At the G0W0+BSE level, CSe2 (P42/mnm) shows a binding energy E_b of the lowest-energy direct exciton of 1.467 eV, an excitation energy of the lowest-lying bright excitonic state of 3.048 eV and a refractive index at 589 nm including excitonic effects of 2.134.

At the r2SCAN+rVV10 level, C₂H₆N₄S (No. 2) shows an electron occupation of the 3p subshell per sulfur atom of 4.4 and a centroid of the occupied S 3p PDOS (E_VBM = 0) of -1.67 eV.